{"formula": "Sr3CuIn3", "sg": "C2/m", "xc": "r²SCAN", "mean Bader basin volume (Sr) [Å³]": 22.8, "mean Bader basin volume (Cu) [Å³]": 24.3, "mean Bader basin volume (In) [Å³]": 41.5}
{"formula": "Mg2La3Ca", "sg": "P4/mmm, #123", "xc": "r²SCAN", "resistivity times mean free path along worst axis [×10⁻¹⁶ Ω m²]": 156}
{"formula": "Pb6SSe4Te", "sg": "P3m1", "xc": "r²SCAN", "energy of formation [eV per atom]": -0.6}
{"formula": "Pd2CoTi", "sg": "P4/mmm, #123", "xc": "r²SCAN", "quadrupole coupling size (Co) [MHz]": 11.8, "highest NQR line (Co) [MHz]": 2.53, "field gradient Vzz (Pd) [×10²¹ V/m²]": -4.95, "field gradient's asymmetry (Pd)": 0.38, "quadrupole coupling size (Pd) [MHz]": 79.1, "highest NQR line (Pd) [MHz]": 23.1}
{"formula": "YMgFe4", "sg": "F-43m", "xc": "r²SCAN", "plasma frequency [eV]": 3.52, "rms Fermi velocity [×10⁵ m/s]": 3.89, "resistivity times mean free path [×10⁻¹⁶ Ω m²]": 19.8, "spin polarisation of current [%]": 69}
{"formula": "ZnAgCd2", "sg": "P4mm, #99", "case": "cell parameters taken from Au2AgZn", "xc": "HISS", "remark": "doubtful", "mean Fermi velocity [10⁵ m/s]": 16.50}
{"formula": "Al2FeMn", "sg": "Pmmm, #47", "xc": "r²SCAN", "mean ε2 of the transitions between bands from 800 to 2500 nm": 27.9, "mean absorption of a small sphere in water from 700 to 1350 nm [μm² per μm³]": 5.8, "mean absorption of a small sphere in water from 400 to 700 nm [μm² per μm³]": 12.4}
{"formula": "YSeO3F", "sg": "P2_1/c, #14", "xc": "r²SCAN", "highest polar longitudinal frequency [cm-1]": 872}
{"formula": "AgBaAs", "sg": "P6_3/mmc, #194", "case": "C-on-As substitution (C_As), growth conditions giving the lowest defect formation energy", "xc": "r2SCAN+rVV10 with HSE06 band edges", "formation energy with Fermi level in mid gap [eV]": 3.30}
{"formula": "W3In2O12", "sg": "Pbcn, #60", "xc": "r²SCAN", "remark": "without LO-TO splitting", "top optical phonon [cm⁻¹]": 1032}
{"formula": "NbTiMg", "sg": "Cmme, #67", "xc": "r²SCAN", "largest spin moment within a sphere [μB]": 0.72}
{"formula": "C2H7N3O2", "sg": "P-1, #2", "case": "P = 4 GPa", "xc": "HSE06+BSE", "binding energy of the lowest direct exciton [eV]": 2.772}